Q: What does r2SCAN+rVV10 give for rubidium tetraselenotungstate (Pnma, No. 62)?
A: The number of electrons in occupied 4p states per Rb atom is 6.0, the VBM-referenced center of mass of the occupied Rb 4p partial DOS is -10.44 eV, the number of electrons in occupied 5d states per W atom is 4.7, the number of electrons in occupied 4p states per Se atom is 4.6 and the VBM-referenced center of mass of the occupied Se 4p partial DOS is -1.92 eV.